Q: What does r2SCAN with HSE06 band edges give for Y on the Nb site (YNb) in T-NbYO4 (remark: further charges may be stable)?
A: The number of unpaired electrons (q = +1) is 1, the number of unpaired electrons (q = -1) is 1 and the number of unpaired electrons (q = -2) is 0.00.

Task: estimate the r²SCAN result for ordered Mg0.4Cd0.2Zn0.4S in I-4m2, no. 119.
Answer: crystallographic density D_x 3.44 g/cm³, energy above the convex hull of competing phases 25 meV/atom and cohesive energy of the solid 3.41 eV atom⁻¹

Q: What does r2SCAN+U give for Fe3Ni2P6TeO24 in R3, no. 146?
A: The 5s-projected electron count per Te site in the occupied bands is 1.3, the occupied Te 5s band center relative to the valence band maximum is -9.67 eV, the 5p-projected electron count per Te site in the occupied bands is 1.6, the occupied Te 5p band center relative to the valence band maximum is -7.50 eV, the 2p-projected electron count per O site in the occupied bands is 5.0 and the occupied O 2p band center relative to the valence band maximum is -3.77 eV.

Task: estimate the r²SCAN result for In5CuS4Se4 in P-42m, no. 111.
Answer: volume 26.4 Å³/atom

Q: What does r2SCAN+rVV10 shifted to the HSE06 gap give for C8H20N2O2Sn in Aea2, no. 41?
A: The threshold energy for direct absorption of 1 per micrometer is 4.88 eV, the calculated absorption edge offset above E_g is 0.27 eV, the threshold energy for direct absorption of 10 per micrometer is 4.92 eV, the direct contribution to the absorption coefficient at 589 nm is 0.00 per μm and the maximum theoretical PV efficiency for a 0.5-micrometer-thick absorber (direct absorption only) is 0.0 %.

Q: What does r²SCAN give for ζ-Fe2N-type W2C?
A: The real part of the dielectric function at 633 nm is -3.1 and the imaginary part of the dielectric function at 633 nm is 18.

Q: What does SCAN+rVV10 give for ordered Ba0.5Sr0.25Ca0.25O in P4/mmm, no. 123 (remark: doubtful: the cell and its end members may not have kept one structure)?
A: The formation energy referenced to the Pm-3m phases of Sr3CaO4 and Ba3CaO4 is 32.24 meV/atom.

Q: What does GGA-PBEsol give for In3CuBa in Pm-3m, no. 221 (remark: without LO-TO splitting)?
A: The highest Γ-point phonon frequency is 216 cm^-1.

Q: What does r²SCAN give for AlAuYb in Pnma, no. 62 (remark: metallic, and in good metals electrons carry most of the heat)?
A: The B/G ratio is 2.49, the v_l is 3.52 km/s, the transverse wave speed c_T is 1.80 km/s, the mean sound velocity v_m is 2.02 km/s, the Debye temperature is 219 K and the minimum phonon thermal conductivity is 0.53 W/(m K).

Q: What does r²SCAN give for the 121Sb Mössbauer spectrum of CaMnSbO6 in P-31c?
A: The antimony isomer shift referenced to InSb is 7.73 mm/s, the Mössbauer quadrupole coupling of antimony is -2.19 mm/s, the EFG V_zz (Sb) is 5.00 ×10²¹ V/m² and the EFG asymmetry parameter η at the Sb site is 0.00.

Q: What does r2SCAN+rVV10 give for the Pb(001)/rock salt-structured TiN(001) interface?
A: The interface separation energy is 0.87 J m-2, the work of adhesion (lesser of the work of separation and twice the metal surface energy) is 0.87 J m-2 and the separation between the metal and substrate slabs is 2.92 Å.

Task: estimate the HSE06 + SOC result for Tl3SbS3 in R3m.
Answer: ratio of electrical conductivity to relaxation time at 900 K without doping 0.00059 ×10¹⁸ per Ω m s